tetragonal Ra3OsO7 (P4/mbm, tetragonal) by r²SCAN shifted to the HSE06 gap → refractive index at long wavelengths 2.59, electronic permittivity 6.71, refractive index at 589 nm 2.64, birefringence at long wavelengths 0.034, birefringence at 589 nm 0.098, onset of direct absorption at 1 per μm 1.10 eV
trigonal BiCdInCl6 (P-31c, trigonal) by r²SCAN shifted to the HSE06 gap with spin–orbit coupling → refractive index at long wavelengths 2.04, electronic permittivity 4.17, refractive index at 589 nm 2.19, birefringence at long wavelengths 0.009, birefringence at 589 nm 0.003, onset of direct absorption at 1 per μm 2.56 eV
RbBiNb2O7 (Pmc21) by r²SCAN shifted to the HSE06 gap → refractive index at long wavelengths 2.10, electronic permittivity 4.41, refractive index at 589 nm 2.16, birefringence at long wavelengths 0.030, birefringence at 589 nm 0.026, Abbe number 26
KCrS2 (R-3m) by r²SCAN shifted to the HSE06 gap → refractive index at long wavelengths 2.44, electronic permittivity 5.97, refractive index at 589 nm 2.65, birefringence at long wavelengths 0.239, birefringence at 589 nm 0.331, onset of direct absorption at 1 per μm 2.91 eV
orthorhombic Na2YCl5 (Cmcm, orthorhombic) by r²SCAN+rVV10 shifted to the HSE06 gap → refractive index at long wavelengths 1.60, electronic permittivity 2.56, refractive index at 589 nm 1.62, birefringence at long wavelengths 0.038, birefringence at 589 nm 0.041, Abbe number 41
rhombohedral TlInICl (R3m, rhombohedral) by r²SCAN+rVV10 shifted to the HSE06 gap → refractive index at long wavelengths 2.42, electronic permittivity 5.84, refractive index at 589 nm 2.71, birefringence at long wavelengths 0.205, birefringence at 589 nm 0.414, onset of direct absorption at 1 per μm 2.22 eV
orthorhombic AlF3 (aluminium fluoride) (Cmcm, orthorhombic) by r²SCAN shifted to the HSE06 gap → refractive index at long wavelengths 1.33, electronic permittivity 1.77, refractive index at 589 nm 1.33, birefringence at long wavelengths 0.001, birefringence at 589 nm 0.001, Abbe number 150 [experiment: AlF3 (triclinic): refractive index = 1.38 (at 589 nm)]
tetragonal KLiZn2O3 (P4_2/mnm, tetragonal) by r²SCAN shifted to the HSE06 gap → refractive index at long wavelengths 1.79, electronic permittivity 3.22, refractive index at 589 nm 1.84, birefringence at long wavelengths 0.006, birefringence at 589 nm 0.008, Abbe number 24
monoclinic AgSeCl5 (C2/c, monoclinic) by r²SCAN+rVV10 shifted to the HSE06 gap → refractive index at long wavelengths 2.20, electronic permittivity 4.86, refractive index at 589 nm 2.40, birefringence at long wavelengths 0.404, birefringence at 589 nm 0.648, onset of direct absorption at 1 per μm 2.77 eV
triclinic C18H20O4 (P-1, triclinic) by r²SCAN+rVV10 shifted to the HSE06 gap → refractive index at long wavelengths 1.74, electronic permittivity 3.04, refractive index at 589 nm 1.78, birefringence at long wavelengths 0.270, birefringence at 589 nm 0.303, Abbe number 28
tetragonal ScHfTaO6 (P4_2nm, tetragonal) by r²SCAN shifted to the HSE06 gap → refractive index at long wavelengths 2.07, electronic permittivity 4.29, refractive index at 589 nm 2.12, birefringence at long wavelengths 0.102, birefringence at 589 nm 0.107, Abbe number 35
GeIrTe (P21) by r²SCAN shifted to the HSE06 gap → refractive index at long wavelengths 4.29, electronic permittivity 18.4, refractive index at 589 nm 5.00, birefringence at long wavelengths 0.096, birefringence at 589 nm 0.218, onset of direct absorption at 1 per μm 1.33 eV
orthorhombic KPO3 (potassium metaphosphate) (Pnma, orthorhombic) by r²SCAN shifted to the HSE06 gap → refractive index at long wavelengths 1.50, electronic permittivity 2.26, refractive index at 589 nm 1.51, birefringence at long wavelengths 0.029, birefringence at 589 nm 0.031, Abbe number 82 [experiment: KPO3 (amorphous): refractive index = 1.474 (at 546.1 nm)]
cubic Gd3Cu3Sb4 (I-43d, cubic) by r²SCAN shifted to the HSE06 gap → refractive index at long wavelengths 4.65, electronic permittivity 21.7, refractive index at 589 nm 4.77, onset of direct absorption at 1 per μm 0.74 eV, calculated onset above band gap 0.29 eV, onset of direct absorption at 10 per μm 1.30 eV
cubic KLi3Ca4Cl12 (Im-3, cubic) by r²SCAN+rVV10 shifted to the HSE06 gap → refractive index at long wavelengths 1.66, electronic permittivity 2.76, refractive index at 589 nm 1.68, Abbe number 46, onset of direct absorption at 1 per μm 6.93 eV, calculated onset above band gap 0.14 eV
monoclinic TlSrVS4 (P2_1/m, monoclinic) by r²SCAN+rVV10 shifted to the HSE06 gap → refractive index at long wavelengths 2.53, electronic permittivity 6.42, refractive index at 589 nm 2.82, birefringence at long wavelengths 0.052, birefringence at 589 nm 0.125, onset of direct absorption at 1 per μm 2.62 eV
orthorhombic Li2ReCl6 (Pnnm, orthorhombic) by r²SCAN shifted to the HSE06 gap → refractive index at long wavelengths 1.91, electronic permittivity 3.64, refractive index at 589 nm 1.97, birefringence at long wavelengths 0.031, birefringence at 589 nm 0.033, Abbe number 18
tetragonal FrPb2Cl5 (I4/mcm, tetragonal) by r²SCAN shifted to the HSE06 gap with spin–orbit coupling → refractive index at long wavelengths 2.03, electronic permittivity 4.13, refractive index at 589 nm 2.11, birefringence at long wavelengths 0.070, birefringence at 589 nm 0.085, Abbe number 18
RbPuTe2 (P63/mmc) by r²SCAN+rVV10 shifted to the HSE06 gap → refractive index at long wavelengths 2.40, electronic permittivity 5.75, refractive index at 589 nm 2.78, birefringence at long wavelengths 0.247, birefringence at 589 nm 0.584, onset of direct absorption at 1 per μm 2.13 eV
CaN2Cl2 (C2/m) by r²SCAN+rVV10 shifted to the HSE06 gap → refractive index at long wavelengths 1.55, electronic permittivity 2.40, refractive index at 589 nm 1.57, birefringence at long wavelengths 0.084, birefringence at 589 nm 0.087, Abbe number 52
cubic NaCu6InO8 (Pm-3, cubic) by r²SCAN shifted to the HSE06 gap → refractive index at long wavelengths 2.58, electronic permittivity 6.63, refractive index at 589 nm 2.85, onset of direct absorption at 1 per μm 2.85 eV, calculated onset above band gap 0.35 eV, onset of direct absorption at 10 per μm 2.94 eV
triclinic C34H30N4O12 (P-1, triclinic) by r²SCAN+rVV10 shifted to the HSE06 gap → refractive index at long wavelengths 1.88, electronic permittivity 3.55, refractive index at 589 nm 2.02, birefringence at long wavelengths 0.594, birefringence at 589 nm 0.778, onset of direct absorption at 1 per μm 2.53 eV
triclinic Tl2PbTcCl8 (P-1, triclinic) by r²SCAN+rVV10 shifted to the HSE06 gap → refractive index at long wavelengths 2.15, electronic permittivity 4.63, refractive index at 589 nm 2.36, birefringence at long wavelengths 0.177, birefringence at 589 nm 0.272, onset of direct absorption at 1 per μm 2.32 eV
Ba4PuCl10 (I4/m) by r²SCAN+rVV10 shifted to the HSE06 gap → refractive index at long wavelengths 1.78, electronic permittivity 3.17, refractive index at 589 nm 1.93, birefringence at long wavelengths 0.005, birefringence at 589 nm 0.013, onset of direct absorption at 1 per μm 2.00 eV